Simulation summary

triclinic Mg$_2$V$_2$O$_7$, positive charge carriers (holes) | r²SCAN + SOC (remark: The holes are so heavy that they may hop rather than move in bands, which the calculation assumes) | thermoelectric power (TEP) at 900 K with doping of 1e+18 per cubic centimetre: 854 μV K⁻¹ | thermoelectric power (TEP) at 900 K with doping of 1e+19 per cubic centimetre: 656 μV K⁻¹ | thermoelectric power (TEP) at 900 K with doping of 1e+20 per cubic centimetre: 458 μV K⁻¹ | thermoelectric power (TEP) at 900 K with doping of 1e+21 per cubic centimetre: 260 μV K⁻¹